ZrSn3S6Se2 (C2/m) was studied in PET-OMat-S (machine-learned potential), where its volume of the conventional unit cell equals 605.1 Å³ and its number of atoms in the cell equals 24.
CrB-type YGe was studied in GGA-PBEsol, where its cell volume (8 atoms) equals 176.1 Å³.
Within HSE, SrPbAsSbO₆ (F4̄3m) is found to have a volume of the conventional unit cell (Z = 4) of 532.0 Å³ and a volume per atom of 13.30 Å³.
Co4GeSi (P3m1) was studied in r²SCAN, where its volume of the conventional unit cell equals 66.00 Å³ and its number of formula units Z equals 1.